Computed values

Within r2SCAN, orthorhombic SrSbS3 (space group Pnma) is found to have an elastic constant (C44) of 33.7 GPa, an elastic constant (C55) of 31.0 GPa and an elastic constant (C66) of 32.7 GPa.

Within r2SCAN, monoclinic Sn3P4O14 (space group P2_1/c) is found to have a theoretical least direct gap of 4.10 eV and a theoretical band gap with spin-orbit coupling of 4.05 eV.